r2SCAN+U gives La₁₈Ni₁₂O₄₁ (Cm) an energy of formation of -2.82 eV per atom.
r2SCAN+rVV10 gives KPrSiS₄ (P2₁) (remark: 4f levels left out) a spontaneous polarisation of 6.6 μC/cm², a switching barrier upper bound of 1.7 meV/atom, a polar well depth upper bound of 1.7 meV/atom, an ideal switching field upper bound of 2.6 MV/cm and a non-polar reference's energy above the crystal of 1.7 meV/atom.
HSE06 predicts that CsCl-type H₄NF ([110]–[001] shear strain: +4.5%) has a calculated band gap of 8.55 eV.
r2SCAN+rVV10 gives Ba₂SrAl₂As₄ (C2/m) (600 K) a cubic forces at classical thermal displacements percent of harmonic of 27, a four phonon percent of heat carrying phonons scattering of 12 and a tunnelling percent of conductivity of 10.
r2SCAN predicts that defect wurtzite C₂HN₃ has an elastic constant (C44) of 333 GPa, an elastic constant (C55) of 227 GPa and an elastic constant (C66) of 217 GPa.
r2SCAN predicts that La₂Pd₄GeSb₃ (P4̄m2) has a unscreened plasma energy of free electrons of 3.75 eV, a least unscreened plasma energy over polarisations of 2.74 eV, a lowest plasmon of 12.28 eV, a sunlight absorbed by an opaque piece of 46 %, a daylight through a 10 nm film of 31 % and a width of hyperbolic range of 0.00 eV.
r2SCAN gives TbAgTe₂ (P4̄2₁m) a powder d of 2.43 pm/V, a largest d with pump and harmonic polarised alike of 3.31 pm/V and a Miller ratio of 0.003 pm/V.
r2SCAN+U shifted to the HSE06 gap gives Sr₃TiMo₂O₉ (C2) a refractive index at long wavelengths of 2.62, an electronic permittivity of 6.87, a birefringence at long wavelengths of 0.415, a birefringence at 589 nm of 1.377 and an onset of direct absorption at 1 per μm of 1.61 eV.